Computed values

Crystal, Space group, System, Method, Remark, Result
Heusler Ni2HfAl, "Fm-3m, no. 225", -, AM05, -, Ni spin moment 0.00 Bohr magnetons
Ba2Zn4AlGaSn2, "Amm2, no. 38", -, DFT-LDA, doubtful: it includes the strain energy of another functional's geometry, enthalpy of formation -0.38 eV atom⁻¹
HfCuGa, Pnma, -, rSCAN, doubtful: it includes the strain energy of another functional's geometry, enthalpy of formation -0.44 eV atom⁻¹
Zr2CuAg, "P4mm, no. 99", -, r2SCAN meta-GGA, -, absorption cross section per unit volume of a small sphere in water from 400 to 700 nm 11 μm²/μm³; absorption cross section per unit volume of a small sphere in water from 700 to 1350 nm 4.3 μm²/μm³
ZrCu4In, "F-43m, no. 216", -, r2SCAN meta-GGA, -, first-neighbor distance r(Cu–Cu) 2.48 angstrom; shortest Cu–In distance 2.92 angstrom; shortest Zr–Cu distance 2.92 angstrom
PdGeTe3, "C2/m, no. 12", -, r²SCAN+rVV10 shifted to the HSE06 gap, -, computed onset energy in excess of the band gap Eg 0.41 eV; direct absorption edge (α = 10 μm⁻¹) 1.52 eV; α_direct at λ = 589 nm 41 per μm; limiting efficiency of a 0.5-micrometre-thick solar cell based on the direct absorption spectrum 18.0 %
Ti2VSi2, "P4/mbm, no. 127", -, BEEF-vdW, -, cell volume per atom 14.5 Å3/atom
ScAsO4, "Cmcm, no. 63", temperature: 600 K, r2SCAN meta-GGA, -, median phonon mean free path for heat conduction 13 nm; median group speed of heat-conducting phonon modes 3.2 km s⁻¹; thermal-conductivity-weighted median phonon lifetime 3.8 ps
AgHgI2, P-1, -, r²SCAN+rVV10, -, density-of-states mass md* for holes 2.0 m₀; effective density of states in the valence band at room temperature 7e+19 cm⁻³; ΔE(VB1–VB2) 0.14 eV
Ca5Sb4, "Cmce, no. 64", -, HSE06 hybrid DFT, -, computed bandgap 0.30 eV
Ti3Au on SiGe(110), -, -, r²SCAN with HSE06 band edges, this method failed its lab check, Schottky barrier height for electrons 0.57 eV; Schottky barrier height for holes 0.47 eV
Fm-3m PbSe(110) on P2/c InNbO4(110), -, -, r²SCAN+rVV10, -, interfacial work of separation 0.668 J/m^2; minimum atom–atom distance between film and substrate 2.32 angstrom; dipole potential step across the interface -0.126 eV